Computed values

At the r2SCAN level, protactinium niobium oxide (PaNbO5) (Pnma) shows an integrated molar absorption coefficient of the strongest IR line of 3552 km/mol per formula unit, a volume-normalized sum of all IR mode intensities of 160.08 km/mol per Å³, a strength of the most intense infrared absorption line normalised to the summed strength of all lines of 22 % and a frequency of the highest optical mode at q = 0 neglecting LO–TO splitting of 895 cm^-1.